DFT results

Q: What does r2SCAN give for TlAgO$_2$ (space group R$\bar{3}$m)?
A: The net moment per formula unit is 0.00 μB.

Task: estimate the r2SCAN result for Ga$_3$Nb$_3$Si$_2$O$_{13}$ (space group P$\bar{6}$2m).
Answer: total magnetic moment 0.00 μB per formula unit

Task: estimate the PBEsol result for LaFeO$_3$ (space group Pm$\bar{3}$m) (remark: another spin order may be lower).
Answer: magnetic moment per formula unit 2.70 μB

Task: estimate the r²SCAN+rVV10 result for CaCH (space group C2/m).
Answer: magnetic moment 0.00 μB per formula unit

Task: estimate the LDA result for Mo$_2$IrCo (space group P3m1) (remark: another spin order may be lower).
Answer: net moment 0.58 μB per formula unit

Task: estimate the r²SCANh result for Ag2MgSiTe4 (space group I-42m).
Answer: net magnetic moment per formula unit 0.00 μB

Task: estimate the PBE result for Sc$_2$Mn$_2$N$_3$Cl$_3$ (space group P$\bar{6}$m2) (remark: another spin order may be lower).
Answer: total magnetic moment per formula unit 6.88 μB

Task: estimate the r²SCAN+rVV10 result for Na$_2$PSe$_2$S (space group C2/m).
Answer: net magnetic moment per formula unit 0.00 μB